[r2SCAN meta-GGA] Sc6AsTe3S2 (space group C2/m): shortest Sc–S bond length = 2.61 Å, shortest Sc–As bond length = 2.66 Å, shortest Sc–Te bond length = 2.96 Å
[r2SCAN+rVV10] K3In2Sb3 (space group Cmcm): shortest In–Sb bond length = 2.91 Å, shortest K–Sb bond length = 3.30 Å
[r2SCAN meta-GGA] ScFe2Ga2C (space group P4/mmm): shortest Fe–C bond length = 1.93 Å, d_NN(Ga–Ga) = 2.34 Å, shortest Sc–C bond length = 2.70 Å
[r2SCAN meta-GGA] SrPd4SnAs2 (space group P4/mmm): shortest Pd–As bond length = 2.53 Å, shortest Pd–Sn bond length = 2.68 Å, shortest Sr–Pd bond length = 3.34 Å
[r2SCAN meta-GGA] Na3FeSn3S8 (space group R-3m): shortest Fe–S bond length = 2.50 Å, shortest Sn–S bond length = 2.60 Å, shortest Na–S bond length = 2.84 Å
[r2SCAN+rVV10] orthorhombic Sb2S3: shortest Sb–S bond length = 2.47 Å
[r2SCAN meta-GGA] FeNi2Pt (space group P4/mmm): shortest Fe–Ni bond length = 2.59 Å, shortest Ni–Pt bond length = 2.59 Å
[r2SCAN+rVV10] Y2SeI2 (space group R-3m): shortest Y–Se bond length = 2.82 Å, shortest Y–I bond length = 3.13 Å
[r2SCAN meta-GGA] Hf4SiC2Sb (space group P-6m2): shortest Hf–C bond length = 2.28 Å, shortest Hf–Si bond length = 2.80 Å, shortest Hf–Sb bond length = 2.98 Å
[r2SCAN meta-GGA] B2 ScAg (space group Pm-3m): shortest Sc–Ag bond length = 2.96 Å
[r2SCAN meta-GGA] La6Sn2C (space group Fm-3m): shortest La–C bond length = 2.52 Å, shortest La–Sn bond length = 3.63 Å
[r2SCAN meta-GGA] Pb(OH)At (space group Pnma): shortest O–H bond length = 0.97 Å, shortest Pb–O bond length = 2.37 Å, shortest H–At bond length = 3.16 Å
[r2SCAN+rVV10] C13H12N4O (space group P-1): shortest C–H bond length = 1.08 Å, shortest C–O bond length = 1.23 Å, shortest C–N bond length = 1.29 Å, d_NN(N–N) = 1.36 Å, d_NN(C–C) = 1.39 Å
[r2SCAN meta-GGA] Ba4Pt2Au (space group I-42d): shortest Ba–Pt bond length = 3.13 Å, shortest Ba–Au bond length = 3.26 Å
[r2SCAN meta-GGA] Y2WCrC3 (space group Cm): shortest Cr–C bond length = 1.93 Å, shortest W–C bond length = 2.02 Å, shortest Y–C bond length = 2.46 Å
[r2SCAN+U+rVV10] UTiCl6 (space group C2/m): shortest Ti–Cl bond length = 2.50 Å, shortest U–Cl bond length = 2.66 Å